Compound	Symmetry	System	Theory	First-shell As bond distance (max.) [Å]	ΔV/V0 [%]
Al6As5Sb	C222	at 1 GPa	r²SCAN	2.470	-1.339